Calculated properties

Task: estimate the r2SCANh result for K7YIrTa7O24 (P1).
Answer: unit cell volume 502.8 Å³, number of atoms in the cell 40 and volume per atom 12.57 Å³

Q: What does PBE+D3(BJ) give for ordered SnS1.5Te0.5 (P3m1)?
A: The cell volume is 141.3 Å³ and the number of atoms in the cell is 6.

Q: What does r2SCAN+rVV10 give for K3Pu3VS8 (R-3m)?
A: The cell volume V (hexagonal axes) is 1200 Å³ and the number of atoms in the cell is 45.

Q: What does HSE06 give for Pb4Mg3Se2Te5 (R3m)?
A: The unit cell volume (hexagonal axes, 42 atoms) is 1609 Å³.

Q: What does GFN1-xTB (tight binding) give for In6P3SbAs2 (P31m)?
A: The volume of the unit cell (12 atoms) is 337.2 Å³.

Q: What does MEAM (force field) give for FeCo3Ni8 (P-31m)?
A: The volume of the unit cell is 133.0 Å³ and the number of atoms in the cell is 12.

Task: estimate the r2SCAN result for RuTeSe (P213).
Answer: unit cell volume (Z = 4) 240.0 Å³

Q: What does r2SCAN give for Y2Rh2Zn (Immm)?
A: The unit-cell volume is 197.9 Å³ and the number of atoms in the cell is 10.

Q: What does r2SCAN give for Sr2GaSn (Amm2)?
A: The cell volume V is 264.3 Å³, the number of formula units Z is 2 and the volume per atom is 33.04 Å³.

Task: estimate the r2SCAN result for LaRhP (P-6m2).
Answer: unit cell volume 62.16 Å³ and number of formula units Z 1

Task: estimate the rVV10 result for CrZrCN (R3m) (remark: not the ground state).
Answer: cell volume (hexagonal axes, 12 atoms) 132.5 Å³

Q: What does PBEsol give for LuHO2 (P21/m)?
A: The unit-cell volume is 81.42 Å³, the number of atoms in the cell is 8 and the volume per atom is 10.18 Å³.

Task: estimate the r2SCAN result for ZnTi5 (P-6m2).
Answer: unit cell volume (6 atoms) 101.7 Å³

Task: estimate the r2SCAN result for LiGaO2 (I-42d).
Answer: conventional cell volume 172.1 Å³, number of formula units Z 4 and volume per atom 10.75 Å³

Q: What does HSE06 give for Pb5S2I6 (C2/m)?
A: The unit cell volume is 982.8 Å³, the number of atoms in the cell is 26 and the volume per atom is 37.80 Å³.

Q: What does TM give for NaCuSe (Cmme)?
A: The volume of the unit cell is 282.1 Å³ and the number of atoms in the cell is 12.

Task: estimate the AM05 result for ordered Sn0.5Si0.5As (I-42d).
Answer: unit cell volume 372.1 Å³, number of atoms in the cell 16 and volume per atom 23.26 Å³

Task: estimate the r2SCAN+D3(BJ)-ATM result for NbMoS4 (P-6m2).
Answer: volume of the unit cell 113.3 Å³ and number of formula units Z 1

Q: What does HSE06 give for ordered SnSe0.75S0.25 (R3m)?
A: The unit cell volume (hexagonal axes) is 681.1 Å³ and the number of atoms in the cell is 24.

Task: estimate the HSE06 result for InGaAl2P4 (I-4).
Answer: unit cell volume 346.4 Å³ and number of formula units Z 2

Q: What does r2SCAN give for half-Heusler NbCoSb?
A: The cell volume V (Z = 4) is 210.5 Å³.

Q: What does LDA give for 2H delafossite CuGaO2?
A: The conventional cell volume is 86.33 Å³ and the number of formula units Z is 2.

Task: estimate the r2SCAN result for Mg2SnS4 (P-3m1).
Answer: unit cell volume 305.1 Å³ and number of formula units Z 2

Task: estimate the r2SCAN+U+rVV10 result for SmTbMn2O6 (Pmc21).
Answer: conventional cell volume (Z = 2) 230.0 Å³

Task: estimate the r2SCAN result for Lu2OsIr (Fm-3m).
Answer: unit cell volume 294.1 Å³ and number of formula units Z 4

Q: What does r2SCAN give for SrAlSnH (P3m1)?
A: The volume of the unit cell is 89.60 Å³, the number of atoms in the cell is 4 and the volume per atom is 22.40 Å³.

Task: estimate the MACE-MPA-0 (machine-learned potential) result for Hg2MnPN4 (Fmm2) (remark: doubtful: it relaxed to a cell whose proportions differ from the given one's by over 8%).
Answer: unit cell volume (32 atoms) 427.0 Å³

Task: estimate the r2SCAN+rVV10 result for LuScO3 (P21/m).
Answer: unit cell volume 118.1 Å³ and number of formula units Z 2

Task: estimate the r2SCAN+rVV10 result for PtWTe4 (R-3m).
Answer: conventional cell volume (hexagonal axes, Z = 3) 489.2 Å³

Q: What does r2SCAN give for LaInTiO5 (Pnma)?
A: The unit cell volume (Z = 4) is 443.5 Å³.

Task: estimate the r2SCAN+rVV10 result for CdSnBiSb (R3m).
Answer: conventional cell volume (hexagonal axes) 433.9 Å³, number of atoms in the cell 12 and volume per atom 36.16 Å³

Q: What does PBEsol give for Ba5Sb2OTe (P4/mmm)?
A: The cell volume is 333.8 Å³, the number of atoms in the cell is 9 and the volume per atom is 37.09 Å³.